First-principles data

Formula; Space group; Theory; Result
Al2Te5; I4/m, No. 87; r²SCAN+rVV10; "electric field gradient V_zz at Al -0.42 ×10²¹ V/m²; Al-site field-gradient asymmetry parameter 0.00; magnitude of the Al quadrupole coupling constant 1.47 MHz; highest NQR transition frequency for Al 0.442 MHz"
VHgCl2; P-3m1, No. 164; r²SCAN+U+rVV10; cell volume per atom 25 A^3/atom
Ti4PdPt3Ge4; P-43m; GGA-PBEsol; lowest zone-center optical phonon frequency (negative if imaginary) 104.8 cm⁻¹
V2ZrScSb2; I4mm, No. 107; r²SCAN; mean interband ε″ (800–2500 nm) 27